Simulation summary

Compound	Symmetry	System	Functional	Remark	Result
Be2HgZnSe4	Cm	+3.6% shear strain between [100] and [010]	PBEsol	-	min. optical phonon freq. at Γ (imag. as negative) 27.70 cm⁻¹
CaMg2N2O8	P-3	-	MACE-MPA-0 (machine-learned potential)	-	min. optical phonon freq. at Γ (imag. as negative) -95.51 cm⁻¹
AlGaIn3As5	Imm2, orthorhombic	-	r2SCAN	-	min. optical phonon freq. at Γ (imag. as negative) 47.42 cm⁻¹; lattice thermal conductivity at 300 K, averaged over x, y and z 15.98 W m⁻¹ K⁻¹; isotropic average of the lattice thermal conductivity tensor at 300 K in the absence of isotopic disorder 16.02 W m⁻¹ K⁻¹
Pt3Ru	Cmmm, orthorhombic	-	HSE06	-	min. optical phonon freq. at Γ (imag. as negative) 79.67 cm⁻¹
TlY2RbS4	P-6m2, hexagonal	-	PBEsol	-	min. optical phonon freq. at Γ (imag. as negative) 42.34 cm⁻¹; average electronic part of the relative permittivity 6.113; lattice thermal conductivity at 300 K, averaged over x, y and z 2.126 W m⁻¹ K⁻¹; lattice contribution to the thermal conductivity normal to the c axis at 300 K 2.752 W m⁻¹ K⁻¹; κ_L,c(300 K) 0.875 W m⁻¹ K⁻¹; isotropic average of the lattice thermal conductivity tensor at 300 K in the absence of isotopic disorder 2.136 W m⁻¹ K⁻¹
ottemannite Sn2S3	-	(001)-plane biaxial strain: -1%	r2SCAN+rVV10	-	min. optical phonon freq. at Γ (imag. as negative) 34.09 cm⁻¹
BiIn2Te	R-3m, rhombohedral	-	LDA	-	min. optical phonon freq. at Γ (imag. as negative) 71.51 cm⁻¹
LiNa3H4Te4	P1, triclinic	-	PBEsol	-	min. optical phonon freq. at Γ (imag. as negative) 22.84 cm⁻¹; average electronic part of the relative permittivity 3.615; mean long-wavelength refractive index 1.901
Cu8Mn	I4/mmm, tetragonal	-	MACE-MPA-0 (machine-learned potential)	not the ground state	min. optical phonon freq. at Γ (imag. as negative) 130.8 cm⁻¹
ordered In0.75Al0.25As	R3m, rhombohedral	-	HSE06	-	min. optical phonon freq. at Γ (imag. as negative) 39.48 cm⁻¹
CaGeF6	R-3m	-	SevenNet-0 (machine-learned potential)	-	min. optical phonon freq. at Γ (imag. as negative) -88.06 cm⁻¹
Ag2KSbSe4	I-42m, tetragonal	(100)-plane biaxial strain: +1%	PBEsol	-	min. optical phonon freq. at Γ (imag. as negative) -25.72 cm⁻¹
CuZn2	P4/nmm, tetragonal	at the lattice parameters of Ag2Cu	PBEsol	-	min. optical phonon freq. at Γ (imag. as negative) 35.97 cm⁻¹
Rb2RuO2Cl4	I4/mmm	on the lattice of Cs2RuO2Cl4	r2SCAN+D3(BJ)	-	min. optical phonon freq. at Γ (imag. as negative) -124.2 cm⁻¹; average electronic part of the relative permittivity 2.705; mean long-wavelength refractive index 1.645
SnNa2TeO6	R-3, rhombohedral	-	PBEsol	-	min. optical phonon freq. at Γ (imag. as negative) 66.07 cm⁻¹; average electronic part of the relative permittivity 4.474; mean long-wavelength refractive index 2.115
AuCuLu10	I4/mmm, tetragonal	-	PET-OMAD-S (machine-learned potential)	-	min. optical phonon freq. at Γ (imag. as negative) 44.18 cm⁻¹